Simulation summary

crystal & symmetry & theory & result \\
\hline
rock-salt silver monochloride & No. 225 & DFT-r2SCAN & unit-cell volume 170.5 Å³; number of atoms in the cell 8 \\
orthorhombic Ag2 Ge1 K2 Se4 & No. 70 & DFT-r2SCAN & unit cell volume (72 atoms) 2021 Å³ \\
Mn3Co2NiP3 & Amm2 & DFT-PBE & volume of the unit cell (Z = 2) 204.3 Å³ \\
rhombohedral Bi1 Sb2 Sc1 Te6 & No. 160 & r2SCAN+D3(BJ) & volume of the conventional unit cell (hexagonal axes, 30 atoms) 977.1 Å³; volume per atom 32.57 Å³ \\
Pt2Cu & Pnma & MEAM (force field) & unit cell volume 170.6 Å³; number of atoms in the cell 12 \\
rhombohedral intermetallic MnIr$_2$Al$_4$ & No. 166 & MACE-MPA-0 (machine-learned potential) & cell volume (hexagonal axes) 315.8 Å³; number of formula units Z 3 \\
cubic Ag4 Br3 I1 & No. 221 & vdW-DF2 & cell volume V 233.8 Å³; number of formula units Z 1 \\
La2Pt3Al5 & Cmc21 & DFT-r2SCAN & volume of the unit cell 775.2 Å³; number of formula units Z 4; volume per atom 19.38 Å³ \\
Sc2InY3N6 & P-3m1 & DFT-r2SCAN & conventional cell volume (Z = 1) 158.9 Å³; volume per atom 13.24 Å³ \\
monoclinic intermetallic Ba$_6$Ag$_5$ & No. 12 & DFT-r2SCAN & volume of the unit cell 1726 Å³; number of formula units Z 4 \\
monoclinic As2 Cl2 S1 Se1 & No. 6 & vdW-DF3-opt2 & volume of the conventional unit cell 142.2 Å³; number of atoms in the cell 6 \\
tetragonal intermetallic Mg$_5$PdIn & No. 123 & rev-vdW-DF2 & cell volume V 154.5 Å³; number of atoms in the cell 7; volume per atom 22.07 Å³ \\
Hf3Nb2Al3N & P63/mcm & DFT-PBEsol & conventional cell volume (18 atoms) 293.9 Å³ \\
tetragonal O6 Pt1 Te1 Zn1 & No. 102 & DFT-HSE06 & volume of the conventional unit cell 196.0 Å³; number of formula units Z 2 \\
orthorhombic intermetallic WIr & No. 65 & DFT-r2SCAN & conventional cell volume (8 atoms) 120.4 Å³; volume per atom 15.05 Å³ \\
orthorhombic intermetallic La$_2$PdIrGa$_4$ & No. 38 & DFT-PBEsol & unit-cell volume (Z = 2) 314.3 Å³ \\